DFT results

At the DFT (r2SCAN) level, tetragonal YCoGe (P4/nmm, No. 129) shows a volume of the unit cell (6 atoms) of 111.5 Å³.
At the OFR2 level, hexagonal Ti₂RuMoN₄ (P-6m2, No. 187) shows a volume of the unit cell of 78.51 Å³ and a number of atoms in the cell of 8.
According to DFT (r2SCAN), tetragonal TaRh₂Ni (P4/mmm, No. 123) has a volume of the unit cell of 54.78 Å³ and a number of atoms in the cell of 4.
According to r2SCAN+rVV10, orthorhombic TaFeP (Pnma, No. 62) has a volume of the unit cell (Z = 4) of 148.2 Å³.
At the DFT (r2SCAN) level, tetragonal ZrCoAs (P4/nmm, No. 129) shows a volume of the unit cell (Z = 2) of 106.3 Å³.
According to PET-OMat-S+D3(BJ) (machine-learned potential), orthorhombic CaS₃ (Aea2, No. 41) has a volume of the unit cell of 341.8 Å³ and a number of atoms in the cell of 16.
At the DFT-PBEsol level, Hg6Se4TeS (Cm) shows a volume of the unit cell (24 atoms) of 701.4 Å³ and a volume per atom of 29.22 Å³.
At the DFT-PBE level, sphalerite-type CdTe shows a volume of the unit cell of 294.3 Å³ and a number of atoms in the cell of 8.